Calculated properties

## Na2Mg4Hg4Cd (Ibam)
DFT-r2SCAN results
conventional cell volume (Z = 4): 1003 Å³

## Ge2Te3 (P-31m)
HSE06+D3 results
volume of the unit cell: 272.8 Å³
number of atoms in the cell: 10

## AlIn2B3P3Sb3 (P31m)
PBEsol+D3(BJ) results
unit cell volume (Z = 1): 240.2 Å³
volume per atom: 20.02 Å³

## ZrAuGa (Pnma)
PET-OMat-S (machine-learned potential) results
volume of the conventional unit cell (12 atoms): 222.2 Å³

## Y₆Se₅ (C2/m)
r²SCAN+rVV10 results
unit cell volume (Z = 2): 549.6 Å³
volume per atom: 24.98 Å³

## O3-type sodium chromium disulfide
vdW-DF-cx results
unit cell volume (hexagonal axes): 212.1 Å³
number of formula units Z: 3

## (PCl₃)(POBr₃) (P-1)
r²SCAN+D4 results
cell volume: 520.4 Å³
number of atoms in the cell: 18

## Mg₂ZnCu₂O₅ (Imm2)
DFT-PBEsol results
cell volume (Z = 2): 232.1 Å³